{"formula": "Li2Cd3GeTe3Se3", "sg": "P1", "xc": "r²SCAN", "density [g/cm³]": 5.13, "energy above competing phases [meV/atom]": 36, "cohesive energy [eV/atom]": 2.76}
{"formula": "amorphous Co68B22C10", "xc": "r²SCAN", "remark": "a learned potential made the glass", "density [g/cm³]": 8.02}
{"formula": "a-Ge36S64", "xc": "r2SCAN+rVV10", "remark": "a learned potential made the glass", "density [g/cm³]": 2.876, "Young's modulus [GPa]": 19.978, "mean coordination": 2.693, "mean bond length [Å]": 2.244, "formation energy [eV/atom]": -0.277}
{"formula": "NbSn3S2Se6", "sg": "P3m1", "xc": "r2SCAN+rVV10", "density [g/cm³]": 5.559, "mean distance to the nearest neighbour [Å]": 2.643, "lattice constant a [Å]": 3.716, "lattice constant c [Å]": 24.65, "mean distance from the Nb site to its 6 nearest neighbours [Å]": 2.599}